Simulation summary

With r2SCAN, we obtain for Sc5O4N (I4/m) a magnetic moment of 0.00 μB/formula unit. With HSE06, we obtain for rock-salt potassium bromide a total magnetic moment of 0.00 μB per formula unit.